| Compound | Space group | Theory | Absorption of a small sphere in water (400 to 700 nm) [μm²/μm³] | Absorption of a small sphere in water (700 to 1350 nm) [μm²/μm³] |
|---|---|---|---|---|
| CaSc2Pt2 | I4/mmm | r²SCAN | 23 | 8.0 |
| AuGe2Te2 | C2/c, No. 15 | r2SCAN+rVV10 | 12 | 5.6 |
| Ti2PdP2 | P63/mmc, No. 194 | r²SCAN | 16 | 5.1 |
| La2CdSi2 | P4/mbm, No. 127 | r²SCAN | 14 | 4.0 |
| Mg3Au2Ga | P4/mmm, No. 123 | r²SCAN | 10 | 1.1 |
| Zr2MnFe | Fm-3m | r²SCAN | 16 | 8.0 |
| La2Au4Zn5 | Fmmm | r²SCAN | 20 | 5.4 |
| RhSb2 | Pnnm | r²SCAN | 6.5 | 4.1 |
| ZrAlGe | Cmcm, No. 63 | r²SCAN | 10 | 5.4 |
| La2Rh2Ag | P4/mbm, No. 127 | r²SCAN | 15 | 4.2 |
| HfFePdAl | F-43m, No. 216 | r²SCAN | 16 | 6.7 |
| HfPd6In5 | Cmmm, No. 65 | r²SCAN | 19 | 5.8 |
| La2YScBi4 | P2/m | r2SCAN+rVV10 | 12 | 4.4 |
| Pd6In2P | P-62m, No. 189 | r²SCAN | 19 | 6.8 |
| SrIr2In9 | P6/mmm, No. 191 | r²SCAN | 12 | 2.5 |
| Ba2Pd6InB | R-3m, No. 166 | r²SCAN | 21 | 7.5 |
| ScMgRh | Pnma, No. 62 | r²SCAN | 17 | 4.8 |
| La2Pt3GaGe4 | P-4m2 | r²SCAN | 16 | 6.7 |
| ScZrPt2 | Cmcm, No. 63 | r²SCAN | 20 | 4.8 |
| TaRhPd2 | P4/mmm, No. 123 | r²SCAN | 6.5 | 1.8 |
| Sc3Ru3Ge2As | P-62m | r²SCAN | 11 | 5.2 |
| Cu2Au8Sn | Cmmm, No. 65 | r²SCAN | 22 | 3.1 |
| V6FeGa | Pm-3, No. 200 | r²SCAN | 11 | 2.9 |
| Sr2CoZnN | P4/mmm, No. 123 | r²SCAN | 25 | 12 |
| Au4Si | C2221 | r²SCAN | 15 | 2.8 |
| TaNb2Ir | Ama2, No. 40 | r²SCAN | 9.3 | 3.0 |
| Hf2Be17 | R-3m, No. 166 | r²SCAN | 14 | 5.9 |
| K2Tl2Te2S | C2/m, No. 12 | r2SCAN+rVV10 | 21 | 2.5 |
| Ta3Nb3Sb2 | Pmm2, No. 25 | r²SCAN | 9.8 | 3.8 |
| Nb2IrTe6 | C2/m | r2SCAN+rVV10 | 12 | 8.6 |
| BaSrNiGa | R3m | r2SCAN+rVV10 | 37 | 7.6 |
| MgPd6In | P-6m2, No. 187 | r²SCAN | 19 | 5.3 |